CsAuS (Cmcm, No. 63), calculated at 300 K by r2SCAN+rVV10 => lattice thermal conductivity along the a axis within a single 100 nm grain 1.2 W/(m·K), lattice contribution to the thermal conductivity along b within one grain of size 100 nm 0.57 W/(m·K), phonon thermal conductivity in the c direction inside one 100 nm grain 1.3 W/(m·K)
Ba8Te4Se3S (R-3m), at 300 K by r2SCAN+rVV10 => lattice thermal conductivity along the a axis within a single 100 nm grain 2.4 W/(m·K), lattice contribution to the thermal conductivity along b within one grain of size 100 nm 2.4 W/(m·K), phonon thermal conductivity in the c direction inside one 100 nm grain 2.9 W/(m·K)
Ba2ZnSc(BO3)3 (P-1, No. 2), calculated at 300 K by r²SCAN => lattice thermal conductivity along the a axis within a single 100 nm grain 1.5 W/(m·K), lattice contribution to the thermal conductivity along b within one grain of size 100 nm 1.7 W/(m·K), phonon thermal conductivity in the c direction inside one 100 nm grain 1.8 W/(m·K)
InCr(BO3)2 (R-3, No. 148), calculated at 600 K by r2SCAN+U => lattice thermal conductivity along the a axis within a single 100 nm grain 6.9 W/(m·K), lattice contribution to the thermal conductivity along b within one grain of size 100 nm 6.9 W/(m·K), phonon thermal conductivity in the c direction inside one 100 nm grain 4.9 W/(m·K)
BaMg2(AsO4)2 (R-3, No. 148), calculated at 300 K by r²SCAN => lattice thermal conductivity along the a axis within a single 100 nm grain 3.5 W/(m·K), lattice contribution to the thermal conductivity along b within one grain of size 100 nm 3.5 W/(m·K), phonon thermal conductivity in the c direction inside one 100 nm grain 1.2 W/(m·K)
NaAlP2S6 (Fdd2, No. 43), calculated at 600 K by r²SCAN => lattice thermal conductivity along the a axis within a single 100 nm grain 0.62 W/(m·K), lattice contribution to the thermal conductivity along b within one grain of size 100 nm 0.99 W/(m·K), phonon thermal conductivity in the c direction inside one 100 nm grain 1.2 W/(m·K)
CoSbAsO6 (P-31c, No. 163), calculated at 300 K by r2SCAN+U => lattice thermal conductivity along the a axis within a single 100 nm grain 8.4 W/(m·K), lattice contribution to the thermal conductivity along b within one grain of size 100 nm 8.4 W/(m·K), phonon thermal conductivity in the c direction inside one 100 nm grain 4.9 W/(m·K)
Ag2FeSnSe4 (Pmn21), at 300 K by r2SCAN+rVV10 => lattice thermal conductivity along the a axis within a single 100 nm grain 0.73 W/(m·K), lattice contribution to the thermal conductivity along b within one grain of size 100 nm 0.44 W/(m·K), phonon thermal conductivity in the c direction inside one 100 nm grain 0.60 W/(m·K)
EuFeTeO6 (P-31c, No. 163), calculated at 300 K by r2SCAN+U => lattice thermal conductivity along the a axis within a single 100 nm grain 4.4 W/(m·K), lattice contribution to the thermal conductivity along b within one grain of size 100 nm 4.4 W/(m·K), phonon thermal conductivity in the c direction inside one 100 nm grain 4.1 W/(m·K)
BaCaMgAsP (Cmc21, No. 36), calculated at 600 K by r2SCAN+rVV10 => lattice thermal conductivity along the a axis within a single 100 nm grain 1.5 W/(m·K), lattice contribution to the thermal conductivity along b within one grain of size 100 nm 0.79 W/(m·K), phonon thermal conductivity in the c direction inside one 100 nm grain 1.1 W/(m·K)
CoO2 (C2/m, No. 12), calculated at 300 K by r2SCAN+U+rVV10 => lattice thermal conductivity along the a axis within a single 100 nm grain 110 W/(m·K), lattice contribution to the thermal conductivity along b within one grain of size 100 nm 94 W/(m·K), phonon thermal conductivity in the c direction inside one 100 nm grain 40 W/(m·K)
AuOF (R-3, No. 148), calculated at 300 K by r²SCAN => lattice thermal conductivity along the a axis within a single 100 nm grain 1.8 W/(m·K), lattice contribution to the thermal conductivity along b within one grain of size 100 nm 1.8 W/(m·K), phonon thermal conductivity in the c direction inside one 100 nm grain 1.6 W/(m·K)